When Ba2GeO4 (P21/c) is calculated with r2SCAN, the S_vib(50 K) is 23.8 J/(mol K), the S_vib(100 K) is 68.6 J/(mol K), the S_vib(200 K) is 141.4 J/(mol K), the S_vib(298 K) is 194.6 J/(mol K), the S_vib(600 K) is 303.1 J/(mol K) and the S_vib(1000 K) is 389.2 J/(mol K).

We ran r2SCAN+rVV10 on EuCa3Br8 (R-3m) and found that its S_vib(50 K) is 97 J/(mol K), its S_vib(100 K) is 229 J/(mol K), its S_vib(200 K) is 409 J/(mol K), its S_vib(298 K) is 523 J/(mol K), its S_vib(600 K) is 730 J/(mol K) and its S_vib(1000 K) is 881 J/(mol K).

When IrMgAgF6 (P-31c) is calculated with r2SCAN, the S_vib(50 K) is 29.7 J/(mol K), the S_vib(100 K) is 77.4 J/(mol K), the S_vib(200 K) is 165.6 J/(mol K), the S_vib(298 K) is 234.9 J/(mol K), the S_vib(600 K) is 377.1 J/(mol K) and the S_vib(1000 K) is 487.8 J/(mol K).

When AuAsO2 (C2) is calculated with r2SCAN+rVV10, the S_vib(50 K) is 19.2 J/(mol K), the S_vib(100 K) is 42.8 J/(mol K), the S_vib(200 K) is 80.4 J/(mol K), the S_vib(298 K) is 109.2 J/(mol K), the S_vib(600 K) is 169.6 J/(mol K) and the S_vib(1000 K) is 218.4 J/(mol K).

We ran r2SCAN on SrIn2N2 (P63/mmc) and found that its S_vib(50 K) is 11.5 J/(mol K), its S_vib(100 K) is 40.5 J/(mol K), its S_vib(200 K) is 93.5 J/(mol K), its S_vib(298 K) is 134.0 J/(mol K), its S_vib(600 K) is 214.0 J/(mol K) and its S_vib(1000 K) is 276.5 J/(mol K).

When Ca(H2PO2)2 (C2/c) is calculated with r2SCAN+rVV10, the S_vib(50 K) is 21 J/(mol K), the S_vib(100 K) is 59 J/(mol K), the S_vib(200 K) is 128 J/(mol K), the S_vib(298 K) is 180 J/(mol K), the S_vib(600 K) is 301 J/(mol K) and the S_vib(1000 K) is 414 J/(mol K).

When strontium chlorapatite (Sr5P3O12Cl) is calculated with r2SCAN, the S_vib(50 K) is 38 J/(mol K), the S_vib(100 K) is 139 J/(mol K), the S_vib(200 K) is 319 J/(mol K), the S_vib(298 K) is 458 J/(mol K), the S_vib(600 K) is 756 J/(mol K) and the S_vib(1000 K) is 1004 J/(mol K).

When HgBeSe2 (I-42d) is calculated with r2SCAN, the S_vib(50 K) is 26.8 J/(mol K), the S_vib(100 K) is 59.2 J/(mol K), the S_vib(200 K) is 107.6 J/(mol K), the S_vib(298 K) is 141.6 J/(mol K), the S_vib(600 K) is 207.2 J/(mol K) and the S_vib(1000 K) is 257.2 J/(mol K).